* Li4Ir2ZnGe [#115]: r2SCAN meta-GGA DOS(EF) (with SOC) 0.29 per eV per atom
* SrPtIn [#189]: r2SCAN meta-GGA DOS(EF) (with SOC) 0.55 per eV per atom
* CoRh2Pt [#119]: r2SCAN meta-GGA DOS(EF) (with SOC) 0.98 per eV per atom, cohesive energy including spin-orbit coupling 5.11 eV atom⁻¹
* Ti3V3Sb2 [#155]: r2SCAN meta-GGA DOS(EF) (with SOC) 1.08 per eV per atom
* TiAuB [#63]: r2SCAN meta-GGA DOS(EF) (with SOC) 0.36 per eV per atom
* HfTa3Ga2 [#42]: r2SCAN meta-GGA DOS(EF) (with SOC) 0.52 per eV per atom
* YPt6Sb [P4/mmm]: r2SCAN meta-GGA DOS(EF) (with SOC) 0.33 per eV per atom
* Ca2CuAu3Sn4 [#115]: r2SCAN meta-GGA DOS(EF) (with SOC) 0.36 per eV per atom
* Ca2PtGe [Amm2]: r2SCAN meta-GGA DOS(EF) (with SOC) 0.53 per eV per atom
* RhAu5Zn8 [#82]: r2SCAN meta-GGA DOS(EF) (with SOC) 0.32 per eV per atom
* NiAuSb [#216]: r2SCAN meta-GGA DOS(EF) (with SOC) 0.53 per eV per atom
* Mg8RuAu2 [#71]: r2SCAN meta-GGA DOS(EF) (with SOC) 0.35 per eV per atom
* TaCo3Ga2 [P4/mmm]: r2SCAN meta-GGA DOS(EF) (with SOC) 0.48 per eV per atom
* AuAs2 [#205]: r2SCAN meta-GGA DOS(EF) (with SOC) 0.46 per eV per atom
* Sr2Au2Al [#15]: r2SCAN meta-GGA DOS(EF) (with SOC) 0.59 per eV per atom
* SrCa2PuTe4 [P2/m]: r2SCAN+rVV10 DOS(EF) (with SOC) 0.48 per eV per atom
* K2SrAcO4 [#10]: r2SCAN meta-GGA DOS(EF) (with SOC) 0.39 per eV per atom
* Ag2Hg2I3 [#12]: r2SCAN+rVV10 DOS(EF) (with SOC) 0.12 per eV per atom
* NbV2Sn [#40]: r2SCAN meta-GGA DOS(EF) (with SOC) 0.76 per eV per atom
* Pd2Pt3Ge2 [C2/m]: r2SCAN meta-GGA DOS(EF) (with SOC) 0.37 per eV per atom
* NaSrAg2Te4 [#107]: r2SCAN+rVV10 DOS(EF) (with SOC) 0.16 per eV per atom
* HfMnAl [#38]: r2SCAN meta-GGA DOS(EF) (with SOC) 0.61 per eV per atom, cohesive energy including spin-orbit coupling 4.67 eV atom⁻¹
* HfRhZn3 [#11]: r2SCAN meta-GGA DOS(EF) (with SOC) 0.24 per eV per atom, cohesive energy including spin-orbit coupling 3.55 eV atom⁻¹
* U3Rh3Sb4 [#220]: r2SCAN meta-GGA DOS(EF) (with SOC) 1.03 per eV per atom